Calculated properties

According to r2SCAN+rVV10, cubic C(100) with a LaBO₃(101) overlayer has a work of separation of 0.87 J/m² and a shortest interatomic distance across the interface of 1.46 Å. At the DFT-r2SCAN level, Bi and Sr on each other's sites in SrBi6O4(PO4)4 [P-1] (charge: 0) shows a site-exchange energy for two neighboring atoms of 0.26 eV. According to DFT-HSE06, C₆H₅BF₂O₂ [P2₁/c, monoclinic] has a computed bandgap of 4.6 eV. At the DFT-r2SCAN level, Ga₆Pd₅Y₃ [Pmmn, orthorhombic] shows an Y 4d orbital occupancy per atom of 2.0, a barycentre of the filled part of the Y 4d band referenced to the Fermi energy of -2.67 eV, a Pd 4d orbital occupancy per atom of 9.2, a barycentre of the filled part of the Pd 4d band referenced to the Fermi energy of -3.57 eV, a Ga 4s orbital occupancy per atom of 1.1 and a barycentre of the filled part of the Ga 4s band referenced to the Fermi energy of -6.80 eV. At the DFT-r2SCAN level, As₂CoMnSr [I4̄m2, tetragonal] shows a nearest-neighbour Co–As distance of 2.46 Å, a nearest-neighbour Mn–As distance of 2.46 Å and a nearest-neighbour Sr–As distance of 3.33 Å. At the DFT-r2SCAN level, Ir₄PdTa₅ [P4/mmm, tetragonal] shows a Fermi-level density of states g(EF) in the presence of SOC of 0.71 per eV per atom. According to DFT-r2SCAN, As₂Cd₃O₈ [P2₁/c, monoclinic] has an energy above the convex hull of 0.0 meV atom⁻¹, a cohesive energy Ec of 3.87 eV atom⁻¹ and a ρ_calc of 5.57 g/cc. According to vdW-DF2, strontianite (CO₃Sr) has a formation energy per atom of -2.5 eV atom⁻¹. In experiments on CO3Sr (Pnma), the formation enthalpy is -1232 kJ/mol, or -2.554 eV/atom (orthorhombic). According to DFT-r2SCAN, AlO₆PbSb [P3̄1c, trigonal] has an energy spacing of the two uppermost valence bands of 0.00 eV. According to DFT-r2SCAN, As₂Ga₂O₇Sr [R32, rhombohedral] has a shear modulus G of 22 GPa and a Young's modulus of 59 GPa. According to PET-MAD-S 1.6 (machine-learned potential), Ag_Ti (13-fold site) in IrTi₄Zr [C2/m, monoclinic] (1 of 24 replaced) has a ΔE_sub of 0.7 eV. According to DFT-HSE06, Sn_Si substitutional impurity at the Sc₃Si₅(112̄0)∥Si(001) interface (1.12 x 10^14 cm^-2) (remark: an idealized interface; the same calculation in r2SCAN failed its lab check) has a ΔE_seg (bulk Si → interface) of -0.64 eV, a bulk-to-interface segregation energy ΔE_seg (Sc₃Si₅ bulk reference) of -0.49 eV, a solute partitioning energy from silicon into Sc₃Si₅ of -0.15 eV and a ΔΦBn (doped − undoped) of 0.08 eV.